Compound & Symmetry & Method & Sommerfeld coefficient [mJ/(mol K²)] \\
\hline
Ir$_2$Co$_4$Pt & C2, #5 & PBEsol+DMFT & 83.30 \\